{"formula": "MgSi0.25Ge0.75N2", "sg": "Pna21", "case": "random alloy", "xc": "DFT-r2SCAN", "formation enthalpy [eV/atom]": -0.89}
{"formula": "tetragonal YIrPtSi2", "sg": "P4/nmm, #129", "xc": "DFT-r2SCAN", "formation enthalpy [eV/atom]": -1.20}